* Ca2SnO4 (space group Pnma): GGA-PBEsol frequency of the lowest Γ-point optical mode (negative values denote imaginary frequencies) 51.34 cm-1, orientationally averaged electronic relative permittivity ε_r,∞ 3.590, zero-frequency electronic refractive index (directional average) 1.895
* Al4BAs3Sb2 (space group R3m), at 1 GPa: GGA-PBEsol frequency of the lowest Γ-point optical mode (negative values denote imaginary frequencies) 35.90 cm-1
* Zn2Pt2Ba (space group No. 139), shear strain of +1.12% between the [100] and [001] directions: r²SCAN frequency of the lowest Γ-point optical mode (negative values denote imaginary frequencies) 63.81 cm-1
* PtK2As2 (space group No. 63): HSE frequency of the lowest Γ-point optical mode (negative values denote imaginary frequencies) 29.10 cm-1
* Al2CuPd (space group No. 123), lattice parameters set to PdCuZn2 values: HSE frequency of the lowest Γ-point optical mode (negative values denote imaginary frequencies) 85.88 cm-1
* C18H8N4O2 (space group No. 14), external pressure of 1 GPa: r2SCAN+D3(BJ) frequency of the lowest Γ-point optical mode (negative values denote imaginary frequencies) 33.47 cm-1
* SnBe2SiP4 (space group No. 82): MACE-MPA-0 (machine-learned potential) frequency of the lowest Γ-point optical mode (negative values denote imaginary frequencies) 131.1 cm-1
* AgNCO (space group No. 11): rVV10 frequency of the lowest Γ-point optical mode (negative values denote imaginary frequencies) 37.90 cm-1